| formula | space group | method | calculated bandgap energy [eV] |
|---|---|---|---|
| Cs2Sb2Al2O7 | P-3m1 | rev-vdW-DF2 | 3.57 |